Computed values

Crystal & Symmetry & Method & Highest H NQR frequency [MHz] \\
\hline
triclinic K2AuHF6 & P-1 & DFT-r2SCAN & 0.039 \\